First-principles data

r²SCAN+rVV10 predicts that BaIrB (P4/nmm) has a field gradient's asymmetry (Ba) of 0.00, a field gradient Vzz (B) of 0.97 ×10²¹ V/m² and a field gradient's asymmetry (B) of 0.00. r²SCAN+U predicts that Ni2FeO4 (Fd-3m) has a field gradient's asymmetry (O) of 0.00, a quadrupole coupling size (O) of 0.120 MHz and a highest NQR line (O) of 0.036 MHz. r²SCAN+rVV10 gives luzonite-type In0.75Ga0.25As (P-43m) a field gradient's asymmetry (As) of 0.00, a quadrupole coupling size (As) of 20.5 MHz and a highest NQR line (As) of 10.3 MHz. r2SCAN gives IrPtB (P21/m) a field gradient's asymmetry (B) of 0.02. r²SCAN+rVV10 predicts that CaLa2Se4 (Fd-3m) has a field gradient's asymmetry (Se) of 0.00. r²SCAN+U predicts that BaMg4Mn6O15 (Im-3m) has a field gradient's asymmetry (Mn) of 0.00, a quadrupole coupling size (Mn) of 15.8 MHz and a highest NQR line (Mn) of 4.73 MHz. r2SCAN predicts that Mn2GaS4 (Fd-3m) has a field gradient's asymmetry (S) of 0.00, a quadrupole coupling size (S) of 13.0 MHz and a highest NQR line (S) of 6.52 MHz. r2SCAN gives HfRhPtIn (I-4m2) a field gradient's asymmetry (Hf) of 0.00, a field gradient Vzz (Rh) of -6.75 ×10²¹ V/m² and a field gradient's asymmetry (Rh) of 0.00. r2SCAN predicts that La2Pt6Si (P-3m1) has a field gradient's asymmetry (La) of 0.00, a field gradient Vzz (Si) of -2.55 ×10²¹ V/m² and a field gradient's asymmetry (Si) of 0.00. r2SCAN gives CuV2S4 (Fd-3m) a field gradient's asymmetry (S) of 0.00, a quadrupole coupling size (S) of 0.572 MHz and a highest NQR line (S) of 0.286 MHz. r2SCAN gives BaAuZn2 (Cmcm) a field gradient's asymmetry (Ba) of 1, a quadrupole coupling size (Ba) of 53.3 MHz, a highest NQR line (Ba) of 30.7 MHz, a field gradient Vzz (Zn) of 4.81 ×10²¹ V/m² and a field gradient's asymmetry (Zn) of 0.21. r2SCAN gives Ti5NbPt6 (Cmmm) a field gradient's asymmetry (Nb) of 0.98, a quadrupole coupling size (Nb) of 11.2 MHz and a highest NQR line (Nb) of 1.71 MHz. r2SCAN predicts that LaZrPt (P4/nmm) has a field gradient's asymmetry (La) of 0.00, a field gradient Vzz (Zr) of 5.52 ×10²¹ V/m² and a field gradient's asymmetry (Zr) of 0.00. r²SCAN+rVV10 gives HgHfS2 (P3m1) a field gradient's asymmetry (Hf) of 0.00. r²SCAN+rVV10 gives PuP2H8Cl6 (Fm-3m) a field gradient's asymmetry (Cl) of 0.00, a quadrupole coupling size (Cl) of 9.36 MHz and a highest NQR line (Cl) of 4.68 MHz. r2SCAN predicts that Ir2HfAl (P4/mmm) has a field gradient's asymmetry (Hf) of 0.00, a field gradient Vzz (Al) of 1.01 ×10²¹ V/m² and a field gradient's asymmetry (Al) of 0.00. r²SCAN+rVV10 predicts that K4Os2OCl10 (I4/mmm) has a field gradient's asymmetry (O) of 0.00. r2SCAN predicts that RhPd6Pt12 (R-3) has a field gradient's asymmetry (Rh) of 0.00, a field gradient Vzz (Pd) of 1.29 ×10²¹ V/m², a field gradient's asymmetry (Pd) of 0.47, a quadrupole coupling size (Pd) of 20.6 MHz and a highest NQR line (Pd) of 5.93 MHz. r2SCAN predicts that AgAu5Sb6 (C2/m) has a field gradient's asymmetry (Ag) of 0.23. r2SCAN gives ZrBeSi (P63/mmc) a field gradient's asymmetry (Si) of 0.00. r2SCAN predicts that ordered In0.25Al0.75P (P-43m) has a field gradient's asymmetry (P) of 0.00. r2SCAN predicts that TiNbMn2 (P4/mmm) has a field gradient's asymmetry (Mn) of 0.43, a quadrupole coupling size (Mn) of 3.50 MHz and a highest NQR line (Mn) of 1.02 MHz. r2SCAN gives Cs4KZn3F12 (Im-3m) a field gradient's asymmetry (Zn) of 0.00, a quadrupole coupling size (Zn) of 15.3 MHz and a highest NQR line (Zn) of 4.59 MHz. r²SCAN+U gives Li2CoFeO4 (C2/c) a field gradient's asymmetry (Co) of 0.16 and a field gradient's asymmetry (Fe) of 0.98. r2SCAN predicts that Hf2CoIr2CuGa2 (P-4m2) has a field gradient's asymmetry (Hf) of 0.95, a quadrupole coupling size (Hf) of 191 MHz, a field gradient Vzz (Co) of 0.15 ×10²¹ V/m² and a field gradient's asymmetry (Co) of 0.00. r²SCAN+U gives double perovskite Ba2NiMoO6 (Fm-3m) a field gradient's asymmetry (Mo) of 0.00, a quadrupole coupling size (Mo) of 0.039 MHz, a highest NQR line (Mo) of 0.012 MHz, a field gradient Vzz (O) of 3.61 ×10²¹ V/m², a field gradient's asymmetry (O) of 0.00 and a quadrupole coupling size (O) of 2.23 MHz. r2SCAN gives Ni4BiSb12 (Im-3) a field gradient's asymmetry (Sb) of 0.91, a quadrupole coupling size (Sb) of 147 MHz and a highest NQR line (Sb) of 39.5 MHz. r2SCAN predicts that ThAu2Ge2 (I4/mmm) has a field gradient's asymmetry (Th) of 0.00, a field gradient Vzz (Ge) of 5.73 ×10²¹ V/m² and a field gradient's asymmetry (Ge) of 0.00. r2SCAN gives HfAu2 (I4/mmm) a field gradient's asymmetry (Hf) of 0.00. r2SCAN predicts that Hf2Pt9Ge (P4/mmm) has a field gradient's asymmetry (Hf) of 0.00, a field gradient Vzz (Ge) of 0.31 ×10²¹ V/m² and a field gradient's asymmetry (Ge) of 0.00.